crystal  space group  case  method  result
GdNiSb2  P4/nmm  -  PBEsol+DMFT  highest long-lived on-site d-electron moment in the paramagnetic (PM) phase 0.073 Bohr magnetons; highest instantaneous on-site magnetic moment of the d electrons 0.953 Bohr magnetons; quasiparticle mass enhancement factor m*/mb 1.179
rhombohedral Y2ScFe9  R-3m, rhombohedral  -  PBEsol+DMFT  highest long-lived on-site d-electron moment in the paramagnetic (PM) phase 1.606 Bohr magnetons; highest instantaneous on-site magnetic moment of the d electrons 2.291 Bohr magnetons; quasiparticle mass enhancement factor m*/mb 3.338
WMoS3Se  P3m1  -  PBEsol+DMFT  highest long-lived on-site d-electron moment in the paramagnetic (PM) phase 0.000 Bohr magnetons; highest instantaneous on-site magnetic moment of the d electrons 1.728 Bohr magnetons
rhombohedral NbTaCo3Ir  R3m, rhombohedral  -  PBEsol+DMFT  highest long-lived on-site d-electron moment in the paramagnetic (PM) phase 0.417 Bohr magnetons; highest instantaneous on-site magnetic moment of the d electrons 1.751 Bohr magnetons; quasiparticle mass enhancement factor m*/mb 1.494
Co2IrNi3Ga2  P-4m2  +0.75% biaxial strain in the (001) plane  PBEsol+DMFT  highest long-lived on-site d-electron moment in the paramagnetic (PM) phase 1.221 Bohr magnetons; highest instantaneous on-site magnetic moment of the d electrons 1.720 Bohr magnetons; quasiparticle mass enhancement factor m*/mb 2.651
Fe3Zn  Fm-3m  -  PBEsol+DMFT  highest long-lived on-site d-electron moment in the paramagnetic (PM) phase 2.141 Bohr magnetons; highest instantaneous on-site magnetic moment of the d electrons 2.486 Bohr magnetons
tetragonal CrPt2Cd  P4/mmm, tetragonal  uniaxial strain ∥ [110]: -2.4%  PBEsol+DMFT  highest long-lived on-site d-electron moment in the paramagnetic (PM) phase 3.379 Bohr magnetons; highest instantaneous on-site magnetic moment of the d electrons 3.649 Bohr magnetons
hexagonal La3CrAl3Ge2  P-62m, hexagonal  (10-10) face, thickness t = 18.6 Å  PBEsol+DMFT  highest long-lived on-site d-electron moment in the paramagnetic (PM) phase 3.637 Bohr magnetons; highest instantaneous on-site magnetic moment of the d electrons 3.845 Bohr magnetons
Ca2Ru2O7  Fd-3m  -  PBEsol+DMFT  highest long-lived on-site d-electron moment in the paramagnetic (PM) phase 1.642 Bohr magnetons; highest instantaneous on-site magnetic moment of the d electrons 2.216 Bohr magnetons
hexagonal SrRh6GeAs3  P-6m2, hexagonal  -  PBEsol+DMFT  highest long-lived on-site d-electron moment in the paramagnetic (PM) phase 0.063 Bohr magnetons; highest instantaneous on-site magnetic moment of the d electrons 1.206 Bohr magnetons
YMnPdSi2  -  slab cut parallel to the (100) plane, thickness ≈ 8 Å, Re substituted for the outermost Mn  PBEsol+DMFT  highest long-lived on-site d-electron moment in the paramagnetic (PM) phase 1.404 Bohr magnetons; highest instantaneous on-site magnetic moment of the d electrons 2.337 Bohr magnetons; quasiparticle mass enhancement factor m*/mb 1.635
tetragonal Mn2Au3  I4/mmm, tetragonal  -  PBEsol+DMFT  highest long-lived on-site d-electron moment in the paramagnetic (PM) phase 3.831 Bohr magnetons; highest instantaneous on-site magnetic moment of the d electrons 3.925 Bohr magnetons
tetragonal MgCo5Ga4  P4/mmm, tetragonal  (110) face, thickness t = 4.1 Å  PBEsol+DMFT  highest long-lived on-site d-electron moment in the paramagnetic (PM) phase 0.899 Bohr magnetons; highest instantaneous on-site magnetic moment of the d electrons 1.566 Bohr magnetons; quasiparticle mass enhancement factor m*/mb 2.485
rhombohedral ZrFeNi3Pd  R3m, rhombohedral  -  PBEsol+DMFT  highest long-lived on-site d-electron moment in the paramagnetic (PM) phase 2.678 Bohr magnetons; highest instantaneous on-site magnetic moment of the d electrons 2.813 Bohr magnetons
orthorhombic BaSr3Co2Pd2N2  Fmmm, orthorhombic  -  PBEsol+DMFT  highest long-lived on-site d-electron moment in the paramagnetic (PM) phase 1.599 Bohr magnetons; highest instantaneous on-site magnetic moment of the d electrons 1.967 Bohr magnetons
Co11NiZn4C2  I4mm  -  PBEsol+DMFT  highest long-lived on-site d-electron moment in the paramagnetic (PM) phase 0.943 Bohr magnetons; highest instantaneous on-site magnetic moment of the d electrons 1.612 Bohr magnetons; quasiparticle mass enhancement factor m*/mb 2.337
Fe2Co  P-3m1  -1.5% biaxial strain in the (0001) plane  PBEsol+DMFT  highest long-lived on-site d-electron moment in the paramagnetic (PM) phase 2.222 Bohr magnetons; highest instantaneous on-site magnetic moment of the d electrons 2.564 Bohr magnetons
hexagonal Ti4AsSiN2  P-6m2, hexagonal  same cell size and shape as Ti4AuSiN2  PBEsol+DMFT  highest long-lived on-site d-electron moment in the paramagnetic (PM) phase 0.093 Bohr magnetons; highest instantaneous on-site magnetic moment of the d electrons 1.561 Bohr magnetons; quasiparticle mass enhancement factor m*/mb 1.166
Co2N  Pnnm  +1.6% biaxial strain in the (001) plane  PBEsol+DMFT  highest long-lived on-site d-electron moment in the paramagnetic (PM) phase 0.325 Bohr magnetons; highest instantaneous on-site magnetic moment of the d electrons 1.557 Bohr magnetons; quasiparticle mass enhancement factor m*/mb 1.695
YMnSi  Pnma  -  PBEsol+DMFT  highest long-lived on-site d-electron moment in the paramagnetic (PM) phase 3.246 Bohr magnetons; highest instantaneous on-site magnetic moment of the d electrons 3.461 Bohr magnetons
Sr2LaRuO6  P4/mmm  on the lattice of Sr2ScRuO6  PBEsol+DMFT  highest long-lived on-site d-electron moment in the paramagnetic (PM) phase 1.271 Bohr magnetons; highest instantaneous on-site magnetic moment of the d electrons 1.778 Bohr magnetons; quasiparticle mass enhancement factor m*/mb 3.306
orthorhombic CaMnO2  Pmmn, orthorhombic  (2,2) superlattice  PBEsol+DMFT  highest long-lived on-site d-electron moment in the paramagnetic (PM) phase 4.859 Bohr magnetons; highest instantaneous on-site magnetic moment of the d electrons 4.873 Bohr magnetons
Ru5Ir  P4/mmm  -  PBEsol+DMFT  highest long-lived on-site d-electron moment in the paramagnetic (PM) phase 0.125 Bohr magnetons; highest instantaneous on-site magnetic moment of the d electrons 1.591 Bohr magnetons; quasiparticle mass enhancement factor m*/mb 1.186
WV2S2Se4  P3m1  +3% shear strain between [11-20] and [1-100]  PBEsol+DMFT  highest long-lived on-site d-electron moment in the paramagnetic (PM) phase 0.555 Bohr magnetons; highest instantaneous on-site magnetic moment of the d electrons 1.863 Bohr magnetons; quasiparticle mass enhancement factor m*/mb 1.564